Calculated properties

LiMnF4·H2O in Pnma was studied in r2SCAN+U, where its heat capacity at 50 K and constant volume equals 24.3 J/(mol K), its heat capacity at 100 K and constant volume equals 72.0 J/(mol K), its heat capacity at 200 K and constant volume equals 131.4 J/(mol K), its heat capacity at 298 K and constant volume equals 160.2 J/(mol K), its heat capacity at 600 K and constant volume equals 190.8 J/(mol K) and its heat capacity at 1000 K and constant volume equals 202.5 J/(mol K).
Within r2SCAN meta-GGA, Gd2W2O9 in P21/c is found to have a heat capacity at 50 K and constant volume of 46 J/(mol K), a heat capacity at 100 K and constant volume of 109 J/(mol K), a heat capacity at 200 K and constant volume of 196 J/(mol K), a heat capacity at 298 K and constant volume of 244 J/(mol K), a heat capacity at 600 K and constant volume of 298 J/(mol K) and a heat capacity at 1000 K and constant volume of 315 J/(mol K).
Within PBEsol+DMFT, TiPt3S3Te4Se in Cm (+0.8% biaxial strain in the (100) plane) is found to have a Sommerfeld coefficient γ of 6.24 mJ/(mol K²).
Within r2SCAN meta-GGA, U3HfZr2N6 in C2/m is found to have an energy above the hull (EAH) of 1 meV/atom, an atomization energy per atom of 7.03 eV/atom, a total DOS at the Fermi energy of 0.36 per eV per atom, a bare Sommerfeld coefficient of 10.2 mJ/(mol K²), a volumetric mass density of 12.09 g/cm3 and an E_form (SOC) of -1.796 eV/atom.
Co4Ni in Immm (+2.4% biaxial strain in the (100) plane) was studied in PBEsol+DMFT, where its Sommerfeld coefficient γ equals 93.15 mJ/(mol K²).
Within r2SCAN meta-GGA, ordered NiPdGe0.5Si0.5 in P4mm is found to have an energy above the hull (EAH) of 0.0 meV/atom, an atomization energy per atom of 4.88 eV/atom, a total DOS at the Fermi energy of 0.14 per eV per atom, a bare Sommerfeld coefficient of 1.02 mJ/(mol K²) and a volumetric mass density of 9.15 g/cm3.
Within r2SCAN meta-GGA, Y3Ni4Ga2 in C2/m is found to have an energy above the hull (EAH) of 9 meV/atom, an atomization energy per atom of 4.63 eV/atom, a total DOS at the Fermi energy of 0.59 per eV per atom, a bare Sommerfeld coefficient of 12.42 mJ/(mol K²) and a volumetric mass density of 6.70 g/cm3.
Within r2SCAN meta-GGA, calcium tantalum oxynitride (CaTaO2N) in Pmc21 is found to have a heat capacity at 50 K and constant volume of 14.5 J/(mol K), a heat capacity at 100 K and constant volume of 42.5 J/(mol K), a heat capacity at 200 K and constant volume of 79.5 J/(mol K), a heat capacity at 298 K and constant volume of 97.5 J/(mol K), a heat capacity at 600 K and constant volume of 116.0 J/(mol K) and a heat capacity at 1000 K and constant volume of 121.5 J/(mol K).
Pd3PtAl8 in Pm-3m was studied in r2SCAN meta-GGA, where its linear CTE α_avg (300 K) equals 9.005 10⁻⁶/K, its Grüneisen coefficient at a temperature of 300 K equals 1.535, its isobaric heat capacity C_p at room temperature equals 279.5 J/(mol K) and its absolute entropy at 298.15 K equals 344.5 J/(mol K).
HoRh in Pm-3m was studied in r2SCAN meta-GGA, where its energy above the hull (EAH) equals 0.0 meV/atom, its total DOS at the Fermi energy equals 0.41 per eV per atom, its bare Sommerfeld coefficient equals 1.94 mJ/(mol K²) and its volumetric mass density equals 11.51 g/cm3.
Within r2SCAN meta-GGA, Gd2RuPt in P4/mmm is found to have an energy above the hull (EAH) of 9 meV/atom, an atomization energy per atom of 5.77 eV/atom, a total DOS at the Fermi energy of 0.24 per eV per atom, a bare Sommerfeld coefficient of 2.28 mJ/(mol K²), a volumetric mass density of 12.17 g/cm3 and an E_form (SOC) of -0.744 eV/atom.
The (100) surface of ZrMoSi in Pnma (3.5 Å film) was studied in PBEsol+DMFT, where its Sommerfeld coefficient γ equals 8.145 mJ/(mol K²).
Within PBEsol+DMFT, ferric selenide (Fe2Se3) in R-3 (on the lattice of Fe2S3) is found to have a Sommerfeld coefficient γ of 19.930 mJ/(mol K²).
VNbCN in C2/m (at 9 GPa) was studied in PBEsol+DMFT, where its Sommerfeld coefficient γ equals 4.288 mJ/(mol K²).
Within r2SCAN+rVV10, Hf2SbSe6 in C2/m is found to have an energy above the hull (EAH) of 42 meV/atom, an atomization energy per atom of 4.67 eV/atom, a total DOS at the Fermi energy of 0.22 per eV per atom, a bare Sommerfeld coefficient of 4.59 mJ/(mol K²), a volumetric mass density of 6.67 g/cm3 and an E_form (SOC) of -1.068 eV/atom.
Within r2SCAN meta-GGA, Ca2LaZn3 in Cmmm is found to have an energy above the hull (EAH) of 27 meV/atom, an atomization energy per atom of 2.36 eV/atom, a total DOS at the Fermi energy of 0.67 per eV per atom, a bare Sommerfeld coefficient of 9.48 mJ/(mol K²) and a volumetric mass density of 4.56 g/cm3.
Within r2SCAN meta-GGA, Mo3CrB4 in Amm2 is found to have an energy above the hull (EAH) of 27 meV/atom, an atomization energy per atom of 6.12 eV/atom, a total DOS at the Fermi energy of 0.47 per eV per atom, a bare Sommerfeld coefficient of 8.88 mJ/(mol K²) and a volumetric mass density of 7.99 g/cm3.
Within PBEsol+DMFT, rock-salt vanadium mononitride (VN) is found to have a Sommerfeld coefficient γ of 6.244 mJ/(mol K²). Experiment gives it a Sommerfeld coefficient of 8.6 mJ/(mol K²) (B1, low-temperature specific heat).
YScHf2N4 in Imma was studied in r2SCAN meta-GGA, where its energy above the hull (EAH) equals 26 meV/atom, its atomization energy per atom equals 7.02 eV/atom, its total DOS at the Fermi energy equals 0.21 per eV per atom, its bare Sommerfeld coefficient equals 4.00 mJ/(mol K²), its volumetric mass density equals 9.30 g/cm3 and its E_form (SOC) equals -2.017 eV/atom.
NiPt4Cu4 in I4/mmm was studied in r2SCAN meta-GGA, where its energy above the hull (EAH) equals 73 meV/atom, its atomization energy per atom equals 4.87 eV/atom, its total DOS at the Fermi energy equals 0.71 per eV per atom, its bare Sommerfeld coefficient equals 15.12 mJ/(mol K²), its volumetric mass density equals 15.24 g/cm3 and its E_form (SOC) equals -0.091 eV/atom.
Ba2Sr2BiSbO in I4mm was studied in r2SCAN+rVV10, where its heat capacity at 50 K and constant volume equals 91.0 J/(mol K), its heat capacity at 100 K and constant volume equals 137.2 J/(mol K), its heat capacity at 200 K and constant volume equals 162.4 J/(mol K), its heat capacity at 298 K and constant volume equals 168.7 J/(mol K), its heat capacity at 600 K and constant volume equals 172.9 J/(mol K) and its heat capacity at 1000 K and constant volume equals 174.3 J/(mol K).
Ca2MgAl in P4/mmm was studied in r2SCAN meta-GGA, where its energy above the hull (EAH) equals 49 meV/atom, its atomization energy per atom equals 2.52 eV/atom, its total DOS at the Fermi energy equals 0.51 per eV per atom, its bare Sommerfeld coefficient equals 4.76 mJ/(mol K²) and its volumetric mass density equals 1.96 g/cm3.
Within r2SCAN meta-GGA, Mn5C2 in C2/c is found to have a heat capacity at 50 K and constant volume of 18.2 J/(mol K), a heat capacity at 100 K and constant volume of 66.5 J/(mol K), a heat capacity at 200 K and constant volume of 122.5 J/(mol K), a heat capacity at 298 K and constant volume of 146.3 J/(mol K), a heat capacity at 600 K and constant volume of 166.6 J/(mol K) and a heat capacity at 1000 K and constant volume of 171.5 J/(mol K).
Within r2SCAN meta-GGA, CuPdZr2F11 in C2/m is found to have an energy above the hull (EAH) of 99 meV/atom, an atomization energy per atom of 5.04 eV/atom, a total DOS at the Fermi energy of 0.44 per eV per atom, a bare Sommerfeld coefficient of 15.6 mJ/(mol K²) and a volumetric mass density of 4.22 g/cm3.
Within r2SCAN meta-GGA, Ce2PtP2O in C2/m is found to have an energy above the hull (EAH) of 11 meV/atom, an atomization energy per atom of 5.92 eV/atom, a total DOS at the Fermi energy of 0.96 per eV per atom, a bare Sommerfeld coefficient of 13.62 mJ/(mol K²), a volumetric mass density of 7.86 g/cm3 and an E_form (SOC) of -2.038 eV/atom.
Within r2SCAN meta-GGA, CaYGa in P63/mmc is found to have an energy above the hull (EAH) of 34 meV/atom, an atomization energy per atom of 3.49 eV/atom, a total DOS at the Fermi energy of 0.12 per eV per atom, a bare Sommerfeld coefficient of 0.87 mJ/(mol K²) and a volumetric mass density of 4.22 g/cm3.
Within r2SCAN meta-GGA, Cs3LiHg2F9 in P-3m1 is found to have an energy above the hull (EAH) of 17 meV/atom, an atomization energy per atom of 3.15 eV/atom, a total DOS at the Fermi energy of 0.17 per eV per atom, a bare Sommerfeld coefficient of 6.0 mJ/(mol K²), a volumetric mass density of 6.25 g/cm3 and an E_form (SOC) of -2.318 eV/atom.
NbPdTe2 in P21/c was studied in r2SCAN+rVV10, where its energy above the hull (EAH) equals 26 meV/atom, its atomization energy per atom equals 4.54 eV/atom, its total DOS at the Fermi energy equals 0.35 per eV per atom, its bare Sommerfeld coefficient equals 3.32 mJ/(mol K²), its volumetric mass density equals 7.69 g/cm3 and its E_form (SOC) equals -0.481 eV/atom.
Within r2SCAN+rVV10, harmonic, Cu3ZnTe4 in I-42m is found to have an upper-to-lower edge frequency ratio of the lowest phonon band gap (r2SCAN, 1 if no gap) of 1.18, a phonon zero-point energy computed with the r2SCAN functional of 23.8 meV/atom and a r2SCAN vibrational entropy at 298 K of 332.0 J/(mol K).
WMoAl2 in P4mm was studied in PBEsol+DMFT, where its Sommerfeld coefficient γ equals 4.228 mJ/(mol K²).
Within r2SCAN+rVV10, amorphous Zn71In29 oxide (remark: a learned potential made the glass) is found to have a vibrational entropy (300 K) of 2.81 k_B per atom and a zero-point energy of 57.6 meV/atom.
Zr2ReIn in P4/mmm was studied in r2SCAN, quasi-harmonic to first order, at constant pressure, with the electrons' part, if any, where its r2SCAN isobaric heat capacity at room temperature equals 97.6 J/(mol K).